Computed values

Ga2Zn4Ti3 (C2/m, monoclinic) was studied in r2SCAN meta-GGA, where its modulus of elasticity in shear equals 87.1 GPa, its modulus of elasticity equals 211 GPa, its ν equals 0.21, its theoretical density equals 6.70 g/cm^3, its modulus of hydrostatic compression equals 122 GPa and its Ranganathan–Ostoja-Starzewski anisotropy index equals 0.05.
Within r2SCAN meta-GGA, Pd5Mn3 (Cmmm, orthorhombic) is found to have a bulk modulus B of 150 GPa.